DFT results

[r2SCAN with HSE06 band edges] Zn4B6O13 [I-43m], Er on Zn's site, in the growth that favours it most (remark: further charges may be stable): defect formation energy ΔHD,q (q = +1, EF = EV) = -1.99 eV
[r2SCAN+rVV10 with HSE06 band edges] As1 Ca6 P1 Sb2 [No. 14], O-for-Sb substitution, under the most favorable growth conditions for the defect: defect formation energy ΔHD,q (q = +1, EF = EV) = 1.18 eV, defect formation energy ΔHD,q (q = 0, EF = EV) = 2.31 eV, defect formation energy ΔHD,q (q = -1, EF = EV) = 3.95 eV
[r2SCAN+rVV10 with HSE06 band edges] TlNdS2 [R-3m], Pb on Tl's site, in the growth that favours it most: defect formation energy ΔHD,q (q = +1, EF = EV) = -0.48 eV, defect formation energy ΔHD,q (q = -1, EF = EV) = 3.06 eV
[r2SCAN with HSE06 band edges] Ba3 Ca2 N6 Si2 [No. 15], Ba antisite on the Ca site, under the most favorable growth conditions for the defect: defect formation energy ΔHD,q (q = -1, EF = EV) = 3.15 eV, defect formation energy ΔHD,q (q = -2, EF = EV) = 6.39 eV
[r2SCAN with HSE06 band edges] coesite (SiO₂) [No. 15], Fe-for-Si substitution, 8f site at (0.22, 0.41, 0.46), most favorable growth conditions for the defect: defect formation energy ΔHD,q (q = 0, EF = EV) = 2.47 eV, defect formation energy ΔHD,q (q = -1, EF = EV) = 5.07 eV, defect formation energy ΔHD,q (q = -2, EF = EV) = 12.11 eV, defect formation energy ΔHD,q (q = -3, EF = EV) = 20.46 eV
[r2SCAN with HSE06 band edges] GaAlP2 [R3m], Mg on Ga's site, in the growth that favours it most: defect formation energy ΔHD,q (q = 0, EF = EV) = 1.68 eV, defect formation energy ΔHD,q (q = -1, EF = EV) = 1.74 eV
[r2SCAN with HSE06 band edges] zircon LuVO₄, Cl-for-O substitution, under the most favorable growth conditions for the defect (remark: further charges may be stable): defect formation energy ΔHD,q (q = 0, EF = EV) = 2.31 eV
[r2SCAN+rVV10 with HSE06 band edges] Au1 Ba1 La1 Se2 Te1 [No. 63], missing Ba atom, under the most favorable growth conditions for the defect: defect formation energy ΔHD,q (q = +2, EF = EV) = 2.76 eV, defect formation energy ΔHD,q (q = 0, EF = EV) = 2.09 eV, defect formation energy ΔHD,q (q = -1, EF = EV) = 2.11 eV, defect formation energy ΔHD,q (q = -2, EF = EV) = 2.22 eV